| Compound | Symmetry | System | Method | Remark | Defect formation energy [eV] |
|---|---|---|---|---|---|
| intermetallic Rh$_{5}$In$_{7}$ | No. 107 | neutral missing In atom (VIn) (site 2 of 3), 36-atom cell, Rh-rich | OFR2 | doubtful: it includes the strain energy of another functional's geometry | 1.84 |